DFT results

According to r²SCAN+rVV10, TaHfSe₄ in C2/m has a unit-cell volume (Z = 2) of 281.9 Å³.
According to r2SCAN, Bi₄ZnPd₁₅ in P4/mmm has a cell volume of 333.8 Å³ and a number of atoms in the cell of 20.
At the HISS level, Sn7Se5Te2 in R-3m shows a cell volume V (hexagonal axes) of 1192 Å³ and a number of formula units Z of 3.
At the r2SCAN level, Re₂Cs₄O₉ in P2₁ shows a cell volume of 676.2 Å³ and a number of formula units Z of 2.
At the PBE level, CuHS in P2₁2₁2₁ shows a unit cell volume of 192.2 Å³, a number of atoms in the cell of 12 and a volume per atom of 16.02 Å³.
At the r²SCAN+rVV10 level, Cu₉K in P-31m shows a conventional cell volume of 159.7 Å³, a number of formula units Z of 1 and a volume per atom of 15.97 Å³.
According to BEEF-vdW, LaPdAs in I41md has a volume of the conventional unit cell of 280.1 Å³ and a number of atoms in the cell of 12.
At the r²SCAN+D3(BJ)-ATM+SOC level, Au₄Rb₃Cs₃I₂ in C2/m shows a unit cell volume of 1131 Å³, a number of formula units Z of 2 and a volume per atom of 47.12 Å³.
At the LDA level, In₂Te₃ (indium sesquitelluride) in I4₁md shows a unit cell volume (20 atoms) of 784.3 Å³ and a volume per atom of 39.21 Å³.
At the WC level, K₄Cs in C2/m shows a cell volume of 669.9 Å³ and a number of formula units Z of 2.
According to SevenNet-l3i5 (machine-learned potential), IrNaK₂H₆ in Fm-3m has a volume of the conventional unit cell (40 atoms) of 533.5 Å³ and a volume per atom of 13.34 Å³.
At the PET-OMat-S (machine-learned potential) level, CuAu-ordered GaInSb₂ in P-4m2 shows a volume of the conventional unit cell of 132.9 Å³, a number of formula units Z of 1 and a volume per atom of 33.22 Å³.
At the PET-OMat-S (machine-learned potential) level, AlGa₂PAs₂ in Imm2 shows a unit cell volume of 272.5 Å³, a number of formula units Z of 2 and a volume per atom of 22.71 Å³.
At the r2SCAN level, ZrGa2Si in P4/mmm (remark: doubtful: it relaxed to a cell whose proportions differ from the given one's by over 8%) shows a unit-cell volume of 67.01 Å³ and a number of formula units Z of 1.
According to PBEsol, Ru₃PbBa₂O₉ in R-3m has a cell volume V (hexagonal axes, 45 atoms) of 595.4 Å³.
According to LDA, Sc₆Mg₂O in Fm-3m has a unit cell volume (Z = 4) of 700.4 Å³.
At the r2SCAN level, Ag₂Pd₃ in R-3m shows a conventional cell volume (hexagonal axes, Z = 3) of 236.5 Å³ and a volume per atom of 15.77 Å³.
At the HSE06 level, K2SCl6 in Fm-3m shows a unit cell volume (Z = 4) of 956.7 Å³.
According to PET-OMAD-S (machine-learned potential), AlGa₆N₂As₅ in Cm has a unit-cell volume of 526.3 Å³, a number of formula units Z of 2 and a volume per atom of 18.80 Å³.
At the r²SCAN+rVV10 level, Ba₆SeS₃Cl₂ in C2/m shows a unit cell volume (24 atoms) of 781.4 Å³.
According to HSE06, NaCuC2 in P4/mmm has a cell volume V (Z = 1) of 71.34 Å³.
According to r2SCAN, AlZn₂NO₂ in Cmc2₁ has a unit cell volume of 270.5 Å³ and a number of formula units Z of 4.
At the r2SCAN level, Cs3Sb7 in P63 shows a unit cell volume (Z = 2) of 1042 Å³.
At the r²SCAN+rVV10 level, IrCuTe₄ in P2₁/c shows a volume of the unit cell (12 atoms) of 279.5 Å³.